Calculated properties

Compound & Symmetry & Functional & Remark & Result \\
\hline
zirconium(IV) telluride & P6₃mc & rev-vdW-DF2 & - & unit cell volume 182.6 Å³; number of atoms in the cell 6; volume per atom 30.43 Å³ \\
B₂F₁₀Li₃Na & C2/m & hybrid DFT (HSE06) & - & unit cell volume (32 atoms) 354.0 Å³; volume per atom 11.06 Å³ \\
Co₃Fe₂Pt₂ & I4/mmm & DFT-PBE & - & unit cell volume (Z = 2) 178.3 Å³; volume per atom 12.74 Å³ \\
CdGa₂₅P₂₅S & R3 & r2SCANh & - & unit cell volume (hexagonal axes) 3173 Å³; number of formula units Z 3 \\
Ga2GeSiO7 & Cm & DFT-PBEsol & - & unit cell volume (22 atoms) 238.9 Å³ \\
antiperovskite Cr₃NPt & - & hybrid DFT (HSE06) & not the ground state; doubtful & unit cell volume 54.52 Å³; number of formula units Z 1 \\
CuPt-ordered GaAlAs2 & R3m & DFT-PBEsol & - & unit cell volume (hexagonal axes, 12 atoms) 276.0 Å³ \\
Sm4O4Se3 & Amm2 & r2SCAN+rVV10 & - & unit cell volume (22 atoms) 416.9 Å³ \\
AuIrNi₆ & P4/mmm & DFT-PBEsol & - & unit cell volume 93.68 Å³; number of atoms in the cell 8 \\
As₂CoNb & Pnma & DFT (r2SCAN) & - & unit cell volume 244.5 Å³; number of atoms in the cell 16 \\
KO₇V₃ & C2/m & r2SCAN+U & - & unit cell volume 571.1 Å³; number of atoms in the cell 44 \\
InGaAsBi & R3m & DFT-PBE & - & unit cell volume (hexagonal axes) 378.6 Å³; number of atoms in the cell 12 \\
FeKMn₂S₄ & P2/c & DFT (r2SCAN) & - & unit cell volume 411.2 Å³; number of atoms in the cell 16 \\
HgO₆Ta₂ & Cmc2₁ & DFT-PBE & - & unit cell volume 475.9 Å³; number of formula units Z 4 \\
dicopper selenide & Pn-3m & DFT (r2SCAN) & - & unit cell volume (6 atoms) 138.7 Å³ \\
aluminium tribromide & P2₁/c & B3LYP & it relaxed far from the starting structure & unit cell volume (16 atoms) 1909 Å³ \\